DFT results

[r2SCAN] YScAsSe (R3m): states at the Fermi level = 0.59 per eV per atom
[r2SCAN] La2AlGe6 (C2/m): states at the Fermi level = 0.26 per eV per atom
[r2SCAN] Sr3PtSn2 (Pnma, No. 62): states at the Fermi level = 0.73 per eV per atom
[r2SCAN] V2Ru3Si (Cmmm, No. 65): states at the Fermi level = 0.53 per eV per atom